DFT results

With r2SCAN, we obtain for Nb2Cr3Si (space group R-3m, #166) a Nb 4d partial density of states at the Fermi level per eV per Nb atom of 0.46, a Cr 3d partial density of states at the Fermi level per eV per Cr atom of 0.47 and a Si 3p partial density of states at the Fermi level per eV per Si atom of 0.13.
With r2SCAN, we obtain for TaW (space group Imma, #74) a Ta 5d partial density of states at the Fermi level per eV per Ta atom of 0.65 and a W 5d partial density of states at the Fermi level per eV per W atom of 0.47.
Calculations on NbCo4Ir (space group F-43m, #216) with r2SCAN yield a Nb 4d partial density of states at the Fermi level per eV per Nb atom of 0.59, a Co 3d partial density of states at the Fermi level per eV per Co atom of 0.89 and an Ir 5d partial density of states at the Fermi level per eV per Ir atom of 0.37.
Calculations on Ba3Ni2Al2 (space group Pbcm, #57) with r2SCAN yield a Ba 5d partial density of states at the Fermi level per eV per Ba atom of 0.59, a Ni 3d partial density of states at the Fermi level per eV per Ni atom of 0.53 and an Al 3p partial density of states at the Fermi level per eV per Al atom of 0.85.
Calculations on Ba3CrN3 (space group Cmcm, #63) with r2SCAN yield a Ba 5d partial density of states at the Fermi level per eV per Ba atom of 0.49, a Cr 3d partial density of states at the Fermi level per eV per Cr atom of 0.72 and a N 2p partial density of states at the Fermi level per eV per N atom of 0.090.
With r2SCAN, we obtain for Pd6SbAs2 (space group C2/m) a Pd 4d partial density of states at the Fermi level per eV per Pd atom of 0.31, a Sb 5s partial density of states at the Fermi level per eV per Sb atom of 0.054, a Sb 5p partial density of states at the Fermi level per eV per Sb atom of 0.47, an As 4s partial density of states at the Fermi level per eV per As atom of 0.069 and an As 4p partial density of states at the Fermi level per eV per As atom of 0.47.
Calculations on CeEuO2Br2 (space group P4mm, #99) with r2SCAN+rVV10 yield a Ce 5d partial density of states at the Fermi level per eV per Ce atom of 0.041, a Ce 4f partial density of states at the Fermi level per eV per Ce atom of 4.68, a Eu 5d partial density of states at the Fermi level per eV per Eu atom of 0.073, a Eu 4f partial density of states at the Fermi level per eV per Eu atom of 3.64, an O 2p partial density of states at the Fermi level per eV per O atom of 0.088 and a Br 4p partial density of states at the Fermi level per eV per Br atom of 0.026.
Calculations on MgRuIrO6 (space group P-31c) with r2SCAN yield a Ru 4d partial density of states at the Fermi level per eV per Ru atom of 0.55, an Ir 5d partial density of states at the Fermi level per eV per Ir atom of 1.25 and an O 2p partial density of states at the Fermi level per eV per O atom of 0.30.